crystal & space group & method & result \\
\hline
Nb-W-Al compound NbWAl₆ & No. 65 & r²SCAN & conventional cell volume 735.1 Å³; number of formula units Z 6 \\
Ti₃SbTe₆ & No. 148 & r²SCAN & unit-cell volume (hexagonal axes) 884.4 Å³; number of atoms in the cell 30 \\
Li-Hg-Bi compound Li₂HgBi & No. 216 & AM05 & unit-cell volume (16 atoms) 351.3 Å³ \\
Pt-Zn-Sn compound Pt₃Zn₅Sn₂ & No. 164 & r²SCAN & volume of the conventional unit cell (10 atoms) 171.8 Å³ \\
Hf₇B₁₀N₂ & No. 164 & r²SCAN & cell volume 389.5 Å³; number of atoms in the cell 38 \\
NaGaCr₂O₄ (sodium gallium chromium oxide) & No. 11 & r2SCAN+U & unit cell volume 188.2 Å³; number of atoms in the cell 16; volume per atom 11.76 Å³ \\
LuMg2Ir2Ga3 & P-6m2 & PBE & unit cell volume (8 atoms) 146.4 Å³; volume per atom 18.30 Å³ \\
Al₄PAs₂Sb & No. 111 & PBEsol & volume of the unit cell 190.0 Å³; number of formula units Z 1 \\
VCu3 & Fm-3m & rev-vdW-DF2 & unit cell volume 193.9 Å³; number of formula units Z 4 \\
YRh₂PtB (yttrium rhodium platinum boride) & No. 123 & r²SCAN & unit cell volume (5 atoms) 74.54 Å³ \\
Ni₂Fe₂O₅ (nickel iron oxide) & No. 12 & r2SCAN+U & cell volume (36 atoms) 368.6 Å³ \\
CdZnSe2 & R3m & MACE-MPA-0+D3(BJ) (machine-learned potential) & unit-cell volume (hexagonal axes) 308.5 Å³; number of formula units Z 3 \\
LaGaO3 & Pm-3m & PBE & unit cell volume (Z = 1) 60.69 Å³; volume per atom 12.14 Å³ \\
willemite-II Si₃N₄ & - & AM05 & cell volume 270.4 Å³; number of formula units Z 4; volume per atom 9.659 Å³ \\
Pd-Au-In-Sn compound Pd₂Au₈InSn & No. 2 & SevenNet-l3i5 (machine-learned potential) & unit-cell volume 219.8 Å³; number of atoms in the cell 12 \\
In2AlBr6 & P-4 & r2SCAN+rVV10 & unit cell volume 612.4 Å³; number of atoms in the cell 18 \\